First-principles data

At the HSE06 level, cubic Ni2Ti [No. 227] shows a cell volume V (Z = 8) of 292.6 Å³.

At the OFR2 level, cubic GdBa2SbO6 [No. 225] shows a volume of the unit cell (40 atoms) of 606.3 Å³ and a volume per atom of 15.16 Å³.

At the r2SCAN level, PbFCl-type lanthanum sulfofluoride shows a volume of the unit cell of 114.6 Å³ and a number of atoms in the cell of 6.

According to r2SCAN, Ni6ZnSb [P-6m2] has a cell volume V of 94.32 Å³ and a number of atoms in the cell of 8.

According to PBEsol, tetragonal In4GaN5 [No. 87] has a unit cell volume of 238.3 Å³, a number of atoms in the cell of 20 and a volume per atom of 11.91 Å³.

At the LAK level, alpha-Sn [Fd-3m] shows a unit cell volume of 304.4 Å³ and a number of atoms in the cell of 8.

At the r2SCAN+D3(BJ) level, monoclinic Sn3VSSe7 [No. 6] shows a unit-cell volume of 297.7 Å³, a number of formula units Z of 1 and a volume per atom of 24.80 Å³.

At the r2SCAN level, cubic TlRhNbLi [No. 216] shows a unit-cell volume of 257.0 Å³ and a number of atoms in the cell of 16.